r²SCAN+U+rVV10 predicts that Bi1 Cl6 Fr1 Mn1 [P312] has a mean atoms-in-molecules (AIM) basin volume for Fr of 44.2 Å³, a mean atoms-in-molecules (AIM) basin volume for Bi of 20.4 Å³, a mean atoms-in-molecules (AIM) basin volume for Mn of 11.4 Å³ and a mean atoms-in-molecules (AIM) basin volume for Cl of 33.9 Å³.

DFT (r2SCAN) predicts that MgIrZn4 [P6/mmm] has a σ<sub>abs</sub>/V for a small spherical nanoparticle in water at λ = 400–700 nm of 18 μm²/μm³ and a σ<sub>abs</sub>/V for a small spherical nanoparticle in water at λ = 700–1350 nm of 4.6 μm²/μm³.

HSE06+D3(BJ) gives a two-dimensional structure of zinc tin trioxide (remark: doubtful) a CBM depth below vacuum of 5.89 eV.

DFT (r2SCAN) predicts that Ge6 Y5 [Cmmm] has a mean atoms-in-molecules (AIM) basin volume for Y of 16.9 Å³ and a mean atoms-in-molecules (AIM) basin volume for Ge of 26.9 Å³.